At the r2SCAN level, a (001)-oriented AgBi₃O₁₀P₂ surface (P1, #1) (outermost layer Ag, subsurface O and, on the other side, outermost layer O, subsurface BiO) shows a mean surface excess energy per unit area of 0.61 J/m2, an E_CBM − ESS (lowest unoccupied surface state) of 0.41 eV and an average isotropic surface stress (positive = tensile) of -0.2 N/m. According to r2SCAN, a (11-20)-oriented RuScGe surface (P-62m, #189) (outermost layer 2 Sc, subsurface Ru and, on the other side, outermost layer Sc, subsurface 3 Ge) has a mean surface excess energy per unit area of 2.28 J/m2 and an average isotropic surface stress (positive = tensile) of 2.4 N/m. At the r2SCAN level, the (0001) surface of LaPd2In (P63/mmc) (ending in half a plane of Pd over In and, on the other side, ending in half a plane of Pd over La) shows a mean surface excess energy per unit area of 1.13 J/m2 and an average isotropic surface stress (positive = tensile) of 0.8 N/m. According to r2SCAN, the (100) surface of Sc2RuInC (P4/mmm) (ending in ScRuC over ScIn and, on the other side, ending in ScIn over ScRuC) has a mean surface excess energy per unit area of 1.29 J/m2 and an average isotropic surface stress (positive = tensile) of 2.6 N/m. At the r2SCAN level, a (021)-oriented Al₄Mo surface (Cm, #8) (outermost layer Al, subsurface Al and MoAl₂ and, on the other side, outermost layer Al, subsurface Al and Al) shows a mean surface excess energy per unit area of 1.54 J/m2 and an average isotropic surface stress (positive = tensile) of 1.3 N/m. At the r2SCAN level, a (11-21)-oriented Ga₂Rh₃La surface (P6/mmm, #191) (outermost layer LaRh₂Ga₂, subsurface Rh and, on the other side, outermost layer Rh, subsurface LaRh₂Ga₂) shows a mean surface excess energy per unit area of 1.58 J/m2 and an average isotropic surface stress (positive = tensile) of 1.5 N/m. At the r2SCAN+rVV10 level, a (210)-oriented Ga₃InSb₄ surface (P-43m, #215) (outermost layer half a layer of Sb, subsurface InGa and, on the other side, outermost layer half a layer of Sb, subsurface Sb and 2 Ga) shows a mean surface excess energy per unit area of 0.80 J/m2 and an average isotropic surface stress (positive = tensile) of 1.3 N/m. At the r2SCAN level, the (102) surface of Bi2Cu2O2TeSe (P4mm) (ending in O over Cu and Te and, on the other side, ending in Cu over O and Se) shows a mean surface excess energy per unit area of 0.39 J/m2 and an average isotropic surface stress (positive = tensile) of 0.1 N/m. At the r2SCAN level, a (011)-oriented SnCuSbS₄ surface (Imma, #74) (outermost layer Sn, subsurface Cu and, on the other side, outermost layer Cu, subsurface 4 S) shows a mean surface excess energy per unit area of 0.20 J/m2 and an average isotropic surface stress (positive = tensile) of 0.4 N/m. At the r2SCAN level, a (001)-oriented ZnMgSi₂P₄ surface (I-4, #82) (outermost layer half a layer of P, subsurface ZnSi and, on the other side, outermost layer half a layer of P, subsurface MgSi) shows a mean surface excess energy per unit area of 1.21 J/m2, an ESS − EV (filled surface states) of 0.66 eV, an E_CBM − ESS (lowest unoccupied surface state) of 0.43 eV and an average isotropic surface stress (positive = tensile) of 1.4 N/m. At the r2SCAN level, the (001) surface of NiSi3P4 (I-42m) (ending in NiSi over 2 P and, on the other side, ending in 2 P over 2 Si) shows a mean surface excess energy per unit area of 1.11 J/m2 and an average isotropic surface stress (positive = tensile) of 1.5 N/m. At the r2SCAN level, a (11-21)-oriented InAuTm surface (P-62m, #189) (outermost layer AuIn, subsurface Tm and, on the other side, outermost layer 2 Au, subsurface 2 Tm) shows a mean surface excess energy per unit area of 1.12 J/m2 and an average isotropic surface stress (positive = tensile) of 1.4 N/m. At the r2SCAN level, the (001) surface of CuMn3(PO4)4 (Pm) (ending in O over P, O, 2 O and Cu and, on the other side, ending in O over P, O, 2 O and Mn) (remark: The work function lies outside the usual range, so it may be wrong) shows a mean surface excess energy per unit area of 1.13 J/m2 and an average isotropic surface stress (positive = tensile) of 1.6 N/m. At the r2SCAN level, a (001)-oriented Zn₄ZrSc₅ surface (P4/mmm, #123) (outermost layer Zr, subsurface Sc and, on the other side, outermost layer Sc, subsurface Zn, Sc and Zn) shows a mean surface excess energy per unit area of 1.53 J/m2 and an average isotropic surface stress (positive = tensile) of 1.2 N/m. According to r2SCAN, a (010)-oriented AuAg₃F₁₂ surface (P-1, #2) (outermost layer half a layer of F, subsurface 2 F and F and, on the other side, outermost layer half a layer of F, subsurface Ag₂F₂) (remark: The work function lies outside the usual range, so it may be wrong) has a mean surface excess energy per unit area of 0.55 J/m2 and an average isotropic surface stress (positive = tensile) of 0.2 N/m. According to r2SCAN, a (001)-oriented Sn₃Zn₄MgSr₂ surface (P-4m2, #115) (outermost layer half a layer of Sr, subsurface Sn and, on the other side, outermost layer half a layer of Sr, subsurface Zn) has a mean surface excess energy per unit area of 0.93 J/m2 and an average isotropic surface stress (positive = tensile) of 0.4 N/m. According to r2SCAN, a (10-11)-oriented Y₈SiSe₄S₃ surface (R-3m, #166) (outermost layer half a layer of Y, subsurface Se₂S₂ and, on the other side, outermost layer half a layer of Y, subsurface 2 Y and SiSe₂S) has a mean surface excess energy per unit area of 1.23 J/m2 and an average isotropic surface stress (positive = tensile) of 0.2 N/m. At the r2SCAN level, the (2-1-13) surface of BiMg2MnO6 (R3) (ending in Bi over 2 O and, on the other side, ending in Mg over O) shows a mean surface excess energy per unit area of 0.87 J/m2 and an average isotropic surface stress (positive = tensile) of 0.2 N/m. At the r2SCAN level, a (100)-oriented Al₁₆Pd₇Zr₆ surface (Fm-3m, #225) (outermost layer 4 Al, subsurface Zr and, on the other side, outermost layer 4 Al, subsurface Zr₄Pd₃) shows a mean surface excess energy per unit area of 1.92 J/m2 and an average isotropic surface stress (positive = tensile) of 0.6 N/m. According to r2SCAN, the (010) surface of Y3Ge4 (Cmcm) (ending in 2 Ge over Y and, on the other side, ending in Y over 2 Ge) has a mean surface excess energy per unit area of 1.00 J/m2 and an average isotropic surface stress (positive = tensile) of 1.0 N/m. At the r2SCAN+rVV10 level, the (103) surface of Ag2BeSiTe4 (I-4) (ending in Te over Si and, on the other side, ending in Ag over Te and Ag) shows a mean surface excess energy per unit area of 0.53 J/m2 and an average isotropic surface stress (positive = tensile) of 0.6 N/m. According to r2SCAN, a (100)-oriented Ni₄NbP₁₆ surface (C2/c, #15) (outermost layer P, subsurface P and 2 Ni and, on the other side, outermost layer 2 P, subsurface P) has a mean surface excess energy per unit area of 0.93 J/m2 and an average isotropic surface stress (positive = tensile) of 2.0 N/m. According to r2SCAN+rVV10, a (110)-oriented Th3P4-type La₃Te₄ surface (outermost layer La, subsurface Te and, on the other side, outermost layer Te, subsurface La) has a mean surface excess energy per unit area of 0.76 J/m2 and an average isotropic surface stress (positive = tensile) of 0.2 N/m. According to r2SCAN, a (111)-oriented cubic Laves phase Al₂Sc surface (outermost layer Sc, subsurface Al and, on the other side, outermost layer 3 Al, subsurface Sc) has a mean surface excess energy per unit area of 1.43 J/m2 and an average isotropic surface stress (positive = tensile) of 1.5 N/m.